First-principles data

compound  space group  case  functional  remark  result
diopside (MgCaSi2O6)  C2/c  -  LDA  -  stiffness matrix element C33 277 GPa; stiffness matrix element C44 80.6 GPa; stiffness matrix element C66 80.2 GPa
TiHfS4  P2/m  hole transport  r²SCAN+SOC  The undoped crystal's own electrons and holes change the coefficient by 10 μV/K or more up to 10¹⁹ per cm³ at 600 K and up to 10¹⁹ at 900 K, and the second set's often at heavier doping and lower temperature too. Those values hang on the gap, and on giving electrons and holes the same relaxation time. r2SCAN usually makes a gap too narrow. HSE06 gives these bands a gap of 1.08 eV  thermopower S with 1e+18 carriers/cm³ at 600 K 317 μV/K; thermopower S with 1e+19 carriers/cm³ at 600 K 448 μV/K; thermopower S with 1e+20 carriers/cm³ at 600 K 262 μV/K; thermopower S with 1e+21 carriers/cm³ at 600 K 97 μV/K